Simulation summary

## Hf2Ga2Al (Fdd2)
r2SCAN results
compression modulus: 130 GPa

## SrBi5O9 (P1, triclinic)
r²SCAN+rVV10 results
compression modulus: 55 GPa

## Ba2CdZnO2S2 (P3m1, trigonal)
rVV10 results
compression modulus: 57 GPa

## Al7As4Sb3 (R3, rhombohedral)
r2SCAN results
compression modulus: 66 GPa

## NiIr5 (Pmmn)
r2SCAN results
compression modulus: 345 GPa

## ZrTiV2N4 (Pmmm, orthorhombic)
PBEsol results
compression modulus: 292 GPa

## GeRuSi (Pnma, orthorhombic)
PET-OMat-S (machine-learned potential) results
compression modulus: 152 GPa

## ScMg2Ag (F-43m, cubic)
r2SCAN results
compression modulus: 61 GPa